First-principles data

Rb2SbCl6 in P4/mmm, no. 123 | HSE06 | volume of the unit cell (Z = 2): 581.0 Å³
YCoF5 in C2/c | HSE06 | volume of the unit cell (28 atoms): 411.8 Å³